Computed values

WLi3O4 [P-1] was studied in r2SCAN, where its unit cell volume (Z = 2) equals 143.8 Å³ and its volume per atom equals 8.990 Å³.
AlB2-type CrB2 [P6/mmm] was studied in AM05, where its unit cell volume equals 21.88 Å³ and its number of atoms in the cell equals 3.
CdPb2STe2 [P-3m1] was studied in r2SCAN, where its unit cell volume equals 177.3 Å³ and its number of atoms in the cell equals 6.
Within r2SCAN+SOC, Hg3Cu [I4/mmm] is found to have a unit cell volume of 156.7 Å³ and a number of atoms in the cell of 8.
Hf3NbAl2C2 [P3m1] was studied in PBEsol, where its unit-cell volume (8 atoms) equals 125.6 Å³.
antifluorite Na2S [Fm-3m] was studied in LDA, where its volume of the unit cell equals 260.5 Å³, its number of atoms in the cell equals 12 and its volume per atom equals 21.71 Å³.
RuNiP [P-62m] was studied in r2SCAN, where its volume of the unit cell equals 104.8 Å³ and its number of atoms in the cell equals 9.
Sn2VHfS8 [P3m1] was studied in r2SCAN+D3(BJ), where its volume of the conventional unit cell equals 257.7 Å³, its number of atoms in the cell equals 12 and its volume per atom equals 21.48 Å³.
antifluorite Mg2Ge was studied in PET-OMat-S (machine-learned potential), where its unit cell volume (12 atoms) equals 263.5 Å³.
Ta3Co [Pm-3n] was studied in r2SCAN, where its cell volume equals 129.3 Å³, its number of formula units Z equals 2 and its volume per atom equals 16.16 Å³.
PtMo3Nb4 [Pmmm] was studied in PBEsol, where its cell volume V (Z = 1) equals 130.6 Å³ and its volume per atom equals 16.32 Å³.
Within r2SCAN+rVV10, Pd2BaRa7Te2 [P3m1] is found to have a volume of the conventional unit cell (Z = 1) of 628.2 Å³.
ordered BaIrAl3.5In0.5 [P2/m] was studied in PBEsol, where its cell volume equals 257.6 Å³ and its number of atoms in the cell equals 12.
Within PBE+U, Ni4FeLi5O10 [R-3m] is found to have a unit cell volume (hexagonal axes) of 531.0 Å³ and a number of formula units Z of 3.
Within PBEsol, TbInS2 [C2/m] is found to have a cell volume V (Z = 2) of 196.0 Å³ and a volume per atom of 24.50 Å³.
Within PBEsol, Al3In3PSb5 [Pmm2] is found to have a volume of the conventional unit cell of 283.6 Å³ and a number of atoms in the cell of 12.
MoW3Se6Te2 [Pm] was studied in PET-OMat-S+D3(BJ) (machine-learned potential), where its unit cell volume equals 254.8 Å³, its number of formula units Z equals 1 and its volume per atom equals 21.23 Å³.
Within CHGNet 0.3.0 (machine-learned potential), Rb2KFeF6 [Fm-3m] is found to have a unit cell volume (Z = 4) of 737.5 Å³.
Within PBEsol, SnInAu [F-43m] is found to have a unit cell volume (12 atoms) of 289.0 Å³ and a volume per atom of 24.09 Å³.
Bi4S3Te3 [R3m] was studied in LDA, where its unit cell volume (hexagonal axes) equals 860.5 Å³ and its number of formula units Z equals 3.
Ti2B3 [Cmcm] was studied in r2SCAN, where its conventional cell volume equals 186.4 Å³ and its number of formula units Z equals 4.
ZrBe5 [P6/mmm] was studied in HSE06, where its unit cell volume (6 atoms) equals 61.83 Å³ and its volume per atom equals 10.30 Å³.
ReCs2Br5Cl [I4mm] was studied in r2SCAN+rVV10, where its volume of the conventional unit cell (18 atoms) equals 591.3 Å³.
Cd2SrS3 [Cmmm] was studied in PET-OMat-S (machine-learned potential), where its unit cell volume equals 321.6 Å³ and its number of atoms in the cell equals 12.